Computed values

DFT (r2SCAN) predicts that monoclinic La3InSn3 in #12 has a Bader partial charge averaged over La sites of 1.31 e, a Bader partial charge averaged over In sites of -0.48 e and a Bader partial charge averaged over Sn sites of -1.15 e.
DFT (r2SCAN) predicts that tetragonal ZrCuSiP in #129 has an ωp of 3.3 eV, a root-mean-square Fermi velocity of 0.67 ×10⁶ m/s, a logarithmic average phonon frequency ω_log of 29 meV, a λ-weighted rms phonon frequency √⟨ω²⟩ of 33 meV, an electron-phonon coupling constant λ times mean square phonon energy of 170 meV² and a median phonon energy weighted by α²F(ω)/ω of 34 meV.
G₀W₀@HSE06 predicts that chalcopyrite LiInTe2 in I-42d (on the r2SCAN+rVV10 structure) has a calculated Eg^dir of 2.87 eV. When LiInTe2 (I-42d) is measured, the band gap is 1.46 eV (chalcopyrite).
TASK gives orthorhombic LaAuO3 in #57 a calculated Eg^dir − Eg (TASK) of 0.01 eV.
PET-OMat-S (machine-learned potential) predicts that tetragonal Hf4CrFe3 in #123 has an enthalpy of formation of -0.21 eV/atom.
DFT (r2SCAN) gives the S 2p core level of V3S4 in C2/m (reference: 2H-TaS2, in space group 194) a core-level binding energy referenced to the Fermi level of 161.62 eV, a XPS binding energy shift of 0.81 eV, a core-level binding energy shift due to initial-state effects of 0.66 eV and a final-state contribution to the core-level shift of 0.15 eV.
DFT (r2SCAN) predicts that NaBrF4 in I4/mcm has a B0 of 34 GPa.
DFT (r2SCAN) predicts that Fe3Ru3Al4Si6 in P-4n2 has a B0 of 195 GPa.